Simulation summary

SrBiF7 in P21 | r²SCAN | unit-cell volume 309.4 Å³ | number of atoms in the cell 18
SrSiN2 in R-3m, #166 | r²SCAN | unit-cell volume (hexagonal axes, Z = 3) 135.2 Å³ | volume per atom 11.27 Å³
Cr4Mn4Ge7 in I4/mmm | PBE | unit-cell volume 849.6 Å³ | number of formula units Z 4 | volume per atom 14.16 Å³
InNbTe3 in P-1, #2 | r²SCAN+rVV10 | unit-cell volume 641.6 Å³ | number of atoms in the cell 20 | volume per atom 32.08 Å³
HfTaAg in P4/nmm | r²SCAN | unit-cell volume (6 atoms) 112.9 Å³
SrMg2Au4Al in R-3m, #166 | MACE-MPA-0 (machine-learned potential) | unit-cell volume (hexagonal axes, 24 atoms) 510.8 Å³
CrGa in Fd-3m, #227 | PBEsol | unit-cell volume 205.5 Å³ | number of formula units Z 8 | volume per atom 12.84 Å³
Hg4SSeTe2 in P3m1, #156 | PBE | unit-cell volume 262.8 Å³ | number of formula units Z 1
BaCdH4 in I-42m, #121 | r²SCAN | unit-cell volume 210.8 Å³ | number of formula units Z 2 | volume per atom 17.57 Å³
Pb2HfSnO6 in Amm2 | PBE | unit-cell volume 288.7 Å³ | number of atoms in the cell 20
WMoS3O in Imma, #74 | CHGNet 0.3.0 (machine-learned potential) | unit-cell volume (Z = 4) 421.7 Å³ | volume per atom 17.57 Å³
Na2TaBiO6 in P4/mmm, #123 | PBE | unit-cell volume (Z = 1) 136.1 Å³
Ca9C2Sb2Te in P-3m1, #164 | r²SCAN | unit-cell volume 377.4 Å³ | number of atoms in the cell 14
Zn3Al2S5Se in R3 | SevenNet-l3i5 (machine-learned potential) | unit-cell volume (hexagonal axes) 721.8 Å³ | number of atoms in the cell 33
MgRhIn in P42/mmc | r²SCAN | unit-cell volume 121.3 Å³ | number of atoms in the cell 6 | volume per atom 20.22 Å³
SrHfPt2 in Cmmm, #65 | r²SCAN | unit-cell volume 171.3 Å³ | number of atoms in the cell 8 | volume per atom 21.41 Å³